Simulation summary

Compound & Symmetry & System & Method & Result & experiment \\
\hline
Tl2Ni(SO4)2·6H2O & P21/c & - & r²SCAN+U & electrons per atom (filled shells, H 1s) 0.4; band centre from the valence band top (filled shells, H 1s) -7.13 eV; electrons per atom (filled shells, S 3p) 1.2; band centre from the valence band top (filled shells, S 3p) -5.91 eV; electrons per atom (filled shells, O 2p) 5.0; band centre from the valence band top (filled shells, O 2p) -3.32 eV & - \\
Al2VF9 & P-3m1 & - & r²SCAN+U & calculated least direct gap 1.89 eV & - \\
C$_{18}$H$_{8}$O$_{2}$S$_{2}$ & P2$_{1}$/c, no. 14 & - & HSE06 hybrid DFT & calculated least direct gap 2.15 eV; calculated band gap with spin-orbit coupling 1.83 eV & - \\
ZnPd$_{3}$O$_{6}$ & Cmmm, no. 65 & - & r2SCAN meta-GGA & elastic constant (C44) 9.9 GPa; elastic constant (C55) 65.5 GPa; elastic constant (C66) 105 GPa & - \\
LiI·2H$_{2}$O & P$\bar{1}$, no. 2 & - & r²SCAN+rVV10 & energy above hull 0.0 meV/atom; cohesive energy 3.46 eV/atom; density 2.78 g/cm³; formation energy with spin-orbit coupling -1.192 eV/atom & LiI(H2O)2 (phase not stated): density = 2.607 g/cm³, formation enthalpy = -213.3 kcal/mol (single crystal) \\
Tb(SH)$_{3}$ & P6$_{3}$/m, no. 176 & - & HSE06 hybrid DFT & formation energy -0.93 eV per atom & - \\
TlAs$_{4}$O$_{6}$I & P6/mmm, no. 191 & - & HSE06 hybrid DFT & calculated band gap 3.67 eV & - \\
BaPdAs & P$\bar{6}$m2, no. 187 & (10$\bar{1}$0) slab, terminated by half a layer of Ba over Pd and, on the other side, terminated by half a layer of Ba over As & r²SCAN+rVV10 & mean surface energy 1.17 J/m²; mean tensile surface stress averaged over directions -0.2 N/m & - \\
PdCrO$_{4}$ & C2/c, no. 15 & - & r²SCAN + SOC & valence spin splitting 0.00 meV; valence spin splitting coefficient α 0.00 eV Å; conduction spin splitting 0.00 meV; conduction spin splitting coefficient α 0.00 eV Å & - \\
PdPt$_{2}$B$_{2}$ & Cc, no. 9 & - & r2SCAN meta-GGA & reflectance (450 nm) 48 %; reflectance (550 nm) 51 %; reflectance (633 nm) 49 %; reflectance (650 nm) 49 % & - \\
SrCa2N2 & P-3m1 & - & r2SCAN meta-GGA & density 3.53 g/cm³; energy above competing phases 37 meV/atom; cohesive energy 3.94 eV/atom & - \\
Zr$_{2}$CoP & Amm2, no. 38 & - & r2SCAN meta-GGA & field gradient Vzz (Co) 1.12 ×10²¹ V/m²; field gradient's asymmetry (Co) 0.63; quadrupole coupling size (Co) 11.4 MHz; highest NQR line (Co) 2.34 MHz; field gradient Vzz (P) -1.16 ×10²¹ V/m²; field gradient's asymmetry (P) 0.64 & - \\